Task: estimate the r²SCAN+rVV10 result for Ba2YInSe5 (Cmc21).
Answer: nearest neighbours (In–Se) 2.52 Å, nearest neighbours (Y–Se) 2.76 Å and nearest neighbours (Ba–Se) 3.26 Å

Task: estimate the r2SCAN result for V8AlGe2 (C2/m, monoclinic).
Answer: nearest neighbours (V–V) 2.51 Å, nearest neighbours (V–Ge) 2.55 Å and nearest neighbours (V–Al) 2.57 Å